Calculated properties

Crystal & Space group & Functional & Remark & Result \\
\hline
MgIn2TiO6 & R3 & r2SCAN meta-GGA & - & gap slope with pressure 22.6 meV/GPa; calculated gap slope with log volume -3.63 eV; calculated least direct gap slope with log volume -3.61 eV; hydrostatic bulk modulus 161 GPa \\
Cu-MOF-74 (C8H2Cu2O6) & - & r2SCAN+rVV10 & - & gap slope with pressure 63.1 meV/GPa; calculated gap slope with log volume -1.28 eV; calculated least direct gap slope with log volume -1.28 eV; log moment slope with log volume 0.12; hydrostatic bulk modulus 20.3 GPa \\
BiRuS & P2_1/c & r2SCAN meta-GGA & - & gap slope with pressure 13.0 meV/GPa; calculated gap slope with log volume -1.64 eV; calculated least direct gap slope with log volume -1.52 eV; hydrostatic bulk modulus 126 GPa \\
Ca4Mg[B4O6(OH)6](CO3)2 & C2/m & r2SCAN+rVV10 & - & gap slope with pressure 164 meV/GPa; calculated gap slope with log volume -10.7 eV; calculated least direct gap slope with log volume -9.76 eV; hydrostatic bulk modulus 64.9 GPa \\
CuTaPS5 & P-1 & r2SCAN+rVV10 & - & gap slope with pressure -77.6 meV/GPa; calculated gap slope with log volume 1.71 eV; calculated least direct gap slope with log volume 1.70 eV; hydrostatic bulk modulus 22.0 GPa \\
MoO(P2O7) & C2/m & r2SCAN+rVV10 & - & gap slope with pressure 19.8 meV/GPa; calculated gap slope with log volume -0.61 eV; calculated least direct gap slope with log volume -0.61 eV; hydrostatic bulk modulus 30.8 GPa \\
Dy3InS6 & Pnnm & r2SCAN meta-GGA & 4f levels left out & gap slope with pressure -29.3 meV/GPa; calculated gap slope with log volume 2.56 eV; calculated least direct gap slope with log volume 2.56 eV; hydrostatic bulk modulus 87.5 GPa \\
LiMgAlF6 & P321 & r2SCAN meta-GGA & - & gap slope with pressure 87.3 meV/GPa; calculated gap slope with log volume -7.51 eV; calculated least direct gap slope with log volume -7.94 eV; hydrostatic bulk modulus 86.1 GPa \\
Sr3Si8P14 & P2_1/c & r2SCAN meta-GGA & - & gap slope with pressure -25.1 meV/GPa; calculated gap slope with log volume 1.40 eV; calculated least direct gap slope with log volume 0.32 eV; hydrostatic bulk modulus 55.8 GPa \\
BaSr2Mn2Si4O14 & C2 & r2SCAN+U & - & gap slope with pressure 18.0 meV/GPa; calculated gap slope with log volume -1.91 eV; calculated least direct gap slope with log volume -1.40 eV; log moment slope with log volume 0.11; hydrostatic bulk modulus 106 GPa \\
SrFeP2O7 & P2_1/c & r2SCAN+U & - & gap slope with pressure -6.8 meV/GPa; calculated gap slope with log volume 0.46 eV; calculated least direct gap slope with log volume 0.22 eV; log moment slope with log volume 0.00; hydrostatic bulk modulus 68.2 GPa \\
Na2Zn(PO4)(OH) & P2_1/c & r2SCAN meta-GGA & - & gap slope with pressure 49.9 meV/GPa; calculated gap slope with log volume -2.81 eV; calculated least direct gap slope with log volume -3.29 eV; hydrostatic bulk modulus 56.3 GPa \\